Computed values

Formula; Symmetry; System; Functional; Remark; Result
F-43m ScNiSb(100) on P63/mmc SrAgP(10-10); -; -; r²SCAN+rVV10 with HSE06 band edges; -; conduction-band edge of ScNiSb above that of SrAgP -0.52 eV
Bi4GeTe7; P-3m1, trigonal; -; r²SCAN; -; K_0 22 GPa
Rb2MnP2S6; P21/c, monoclinic; -; r²SCAN+rVV10 and HSE06; -; "vibrational frequency with the highest IR intensity 607 1/cm; intensity of the strongest infrared line 634 km/mol; total infrared absorption intensity 2761 km/mol; maximum polar-mode LO frequency ω_LO 643 1/cm"
BaMnSO; P21/m, monoclinic; ε_biax = +1% in the (010) plane; PBEsol+DMFT; -; "largest paramagnetic-state d-shell local moment at long times 4.744 Bohr magnetons; largest equal-time local magnetic moment of any d shell 4.771 Bohr magnetons"
Sr2ScP2 (strontium scandium phosphide); Ibam, orthorhombic; -; HSE; -; maximum absolute local magnetic moment on Sc (atomic-sphere integration) 0.43 Bohr magnetons
Au4Sn2GeBi; I4/mmm, tetragonal; -; r²SCAN; -; "wavelength of the dip in R(λ) 680 nm; reflectance at the dip 80 %"
Li2ScCl5; Cmcm; -; r²SCAN; -; energy spacing of the two uppermost valence bands 0.16 eV
LuIn3GaN5; R3m; -; DD-r²SCANH; -; theoretical minimum direct energy gap 1.392 eV
RuSbTe; P21; (010) surface, ending in Te over Ru, from the bulk band edges; HSE; -; conduction band minimum below the vacuum level 3.79 eV
a-B15Co65Cr6Hf14; -; -; r²SCAN; a learned potential made the glass; "vibrational specific heat (harmonic, T = 100 K) 0.188 kJ/(kg K); vibrational specific heat (harmonic, T = 150 K) 0.253 kJ/(kg K); vibrational specific heat (harmonic, T = 200 K) 0.289 kJ/(kg K); vibrational specific heat (harmonic, T = 250 K) 0.311 kJ/(kg K); vibrational specific heat (harmonic, T = 300 K) 0.325 kJ/(kg K); vibrational specific heat (harmonic, T = 400 K) 0.341 kJ/(kg K)"
SrMo2O4(AsO4)2; P21/c, monoclinic; -; r²SCAN; -; "phonon cutoff frequency 1001 1/cm; ⟨ω_ph⟩ 405 1/cm; Debye characteristic temperature from the first moment of the phonon spectrum 777 K; widest gap in the phonon density of states 223 1/cm; E_ZPE 75.3 meV per atom; specific heat capacity at constant volume c_V (T = 298 K) 0.491 kJ/(kg K)"
ordered Al2Ge0.5Si0.5Te(102) surface; I-42m, tetragonal; -; r²SCAN+rVV10; -; surface ionisation energy 5.15 eV
CaSiS3; Pm-3m, cubic; -; HISS; -; "density of states N(E) averaged over approximately E_F ± 0.2 eV 0.289 states/eV per atom; G_Hill 47.08 GPa; E_Hill 119.5 GPa; C11 135.2 GPa; C12 61.54 GPa; C44 55.46 GPa"
In2Se5; Cc; -3% uniaxial strain along [100]; HLE16; -; hole effective mass m_h* harmonically averaged over directions 1.873 m_e
Mo-Ni-Al compound MoNi3Al2; P4/mmm, tetragonal; -; GGA-PBEsol; -; formation energy per atom -0.43 eV atom⁻¹
Sr-Rh-Ga compound SrRhGa; P4/nmm, tetragonal; -; r²SCAN; -; "Ga-site V_zz -0.18 ×10²¹ V/m²; η of the EFG at Ga 0.00; absolute value of the nuclear quadrupole coupling constant of gallium 0.755 MHz; highest ν_NQR(Ga) 0.378 MHz"